NiIr3 intermetallic in P4/mmm was studied in r2SCAN, where its reflectivity (450 nm) equals 73 %, its reflectivity (550 nm) equals 76 %, its reflectivity (633 nm) equals 75 % and its reflectivity (650 nm) equals 76 %.
Al4B6O15 in R3 (at 600 K) was studied in r2SCAN, where its median group velocity of heat-carrying phonons along the direction of lowest thermal conductivity equals 3.4 km s⁻¹ and its median relaxation time τ of the heat carriers in the most thermally resistive direction equals 7.1 ps.